Calculated properties

At the DFT-HSE06 level, CaO₄Tm₂ in Fd3̄m, #227 (remark: 4f levels left out) shows a calculated minimum direct energy gap of 5.81 eV and a calculated E_gap with SO coupling of 5.66 eV.
According to r2SCAN+U, F₇O₅V₄ in P1, #1 has a calculated minimum direct energy gap of 1.23 eV.